DFT results

Crystal, Symmetry, Method, Remark, Result
CdCa₃O₄, "P4/nmm, tetragonal", r2SCAN+rVV10, -, unit cell volume 430.4 Å³; number of formula units Z 4
Al₅GaAs₄Sb₂, "Cm, monoclinic", PBEsol, -, unit cell volume 598.9 Å³; number of formula units Z 2; volume per atom 24.96 Å³
AlMn₂C₂, "Cmmm, orthorhombic", MACE-MPA-0 (machine-learned potential), doubtful: it relaxed to a cell whose proportions differ from the given one's by over 8%, unit cell volume (10 atoms) 85.83 Å³
Zn₅O₄F₂, "Cm, monoclinic", r²SCAN, -, unit cell volume 289.7 Å³; number of formula units Z 2
NbZrC₂, "R-3m, rhombohedral", PBEsol, -, "unit cell volume (hexagonal axes, Z = 3) 141.5 Å³; volume per atom 11.79 Å³"
AgBa₃Sb₂O₉, "P-3m1, trigonal", r²SCAN, -, unit cell volume (Z = 1) 216.0 Å³
TaTiGeSi₃, "C222, orthorhombic", r²SCAN, -, unit cell volume 351.5 Å³; number of formula units Z 4
PtCo₃Fe₄, "Cmmm, orthorhombic", MACE-MPA-0 (machine-learned potential), -, unit cell volume 197.4 Å³; number of atoms in the cell 16